Computed values

## perovskite potassium trifluoromagnesate in Pm-3m, no. 221
DFT (PBEsol) results
unit-cell volume: 63.26 Å³
number of atoms in the cell: 5

## Zn<sub>2</sub>O(CN<sub>2</sub>) in P-4m2, no. 115
DFT (r2SCAN) results
unit-cell volume: 74.64 Å³
number of formula units Z: 1
volume per atom: 12.44 Å³

## AlAg in P4/mmm, no. 123
PET-OMAD-S (machine-learned potential) results
unit-cell volume (6 atoms): 97.59 Å³
volume per atom: 16.27 Å³

## Ta2CN in Imm2
DFT (PBE) results
unit-cell volume (Z = 2): 89.93 Å³

## Cd<sub>5</sub>STe<sub>4</sub> in R3m, no. 160
PET-OMat-S (machine-learned potential) results
unit-cell volume (hexagonal axes, 30 atoms): 1026 Å³

## Ca<sub>2</sub>MgPt<sub>4</sub>Ge<sub>3</sub> in P-4m2, no. 115
hybrid DFT (HSE06) results
unit-cell volume: 190.6 Å³
number of atoms in the cell: 10

## MgCr<sub>2</sub>ZrTe<sub>5</sub> in C2/m, no. 12
r²SCAN+rVV10 results
unit-cell volume (144 atoms): 3725 Å³

## Rb<sub>4</sub>NaCd<sub>3</sub>F<sub>12</sub> in Im-3m, no. 229
DFT (r2SCAN) results
unit-cell volume: 674.4 Å³
number of formula units Z: 2

## In<sub>9</sub>AlGa<sub>2</sub>As<sub>12</sub> in Cm, no. 8
DFT (PBE) results
unit-cell volume (Z = 2): 1351 Å³
volume per atom: 28.15 Å³

## Y<sub>5</sub>NiS<sub>4</sub> in I4/m, no. 87
DFT (r2SCAN) results
unit-cell volume: 429.6 Å³
number of atoms in the cell: 20
volume per atom: 21.48 Å³

## Sn<sub>5</sub>MgO<sub>6</sub> in P4mm, no. 99
r²SCAN+rVV10 results
unit-cell volume (12 atoms): 207.6 Å³
volume per atom: 17.30 Å³

## HfPd<sub>8</sub> in I4/mmm, no. 139
DFT (r2SCAN) results
unit-cell volume (Z = 2): 275.8 Å³

## CuCoS2 in P-6m2
DFT (PBE) results
unit-cell volume (Z = 3): 197.8 Å³
volume per atom: 16.48 Å³

## LaOs2Si2 in I4/mmm
DFT (r2SCAN) results
unit-cell volume: 179.3 Å³
number of formula units Z: 2

## TiTaNb<sub>5</sub>N<sub>7</sub> in Cm, no. 8
DFT (PBE) results
unit-cell volume (Z = 2): 300.3 Å³

## rock-salt lutetium monoselenide
r²SCAN+rVV10 results
unit-cell volume: 173.9 Å³
number of atoms in the cell: 8